Calculated properties

RbReO$_{3}$S [P2$_{1}$/c]
functional: r2SCAN + SOC
SOC-induced valence-band spin splitting: 0.00 meV
valence-band linear Rashba/Dresselhaus spin-splitting coefficient: 0.00 eV Å
magnitude of the conduction-band spin splitting: 0.00 meV
linear spin-splitting coefficient of the conduction band: 0.00 eV Å

BaZn(BO3)F [P-6]
functional: r2SCAN
remark: signs depend on the cell's orientation
d$_{11}$ (SHG): 1.83 pm/V
d$_{22}$ (SHG): 0.82 pm/V

ScMoN3 [C2/m]
functional: r2SCAN
enthalpy of formation: -1.02 eV per atom

MgHfZr [P4/nmm]
functional: r2SCAN
⟨V$_{Bader}$⟩(Mg): 15.7 Å^3
⟨V$_{Bader}$⟩(Hf): 22.3 Å^3
⟨V$_{Bader}$⟩(Zr): 29.7 Å^3